crystal & space group & system & functional & theoretical band gap [eV] \\
\hline
Ga$_2$Hf$_6$C & P4/mmm, No. 123 & on the lattice of Ti6Ga2C & hybrid DFT (HSE06) & 0.00 \\
Li$_2$CsCl$_3$ & Pbcn, No. 60 & - & hybrid DFT (HSE06) & 6.89 \\
SnMgPSb & I2$_1$2$_1$2$_1$, No. 24 & - & DFT (LDA) & 0.37 \\
CdZnPBr & Pna21 & - & hybrid DFT (HSE06) & 2.42 \\
Zn2GeSiAs4 & I-4 & - & hybrid DFT (HSE06) & 1.42 \\
SnCdSeTe & - & 2D sheet, +1% biaxial strain in its plane & MS2 & 0.40 \\
Rh$_3$Fe$_4$Zn$_4$MgO$_{16}$ & C2/m, No. 12 & - & hybrid DFT (HSE06) & 0.00 \\
Zr$_2$HfTi & Cmmm, No. 65 & - & HSE12s & 0.00 \\
CuNiLaCa & Amm2, No. 38 & (010) facet, 3.9 Å film & hybrid DFT (HSE06) & 0.00 \\
Pb$_2$VO$_9$As$_2$ & P2$_1$/c, No. 14 & - & hybrid DFT (HSE06) & 2.73 \\
Pb$_4$MgS$_3$Se$_2$ & I4/mmm, No. 139 & - & hybrid DFT (HSE06) & 1.42 \\
Sc2CI2 & P-3m1 & -1.5% biaxial strain in the (0001) plane & DFT-PBEsol & 0.00 \\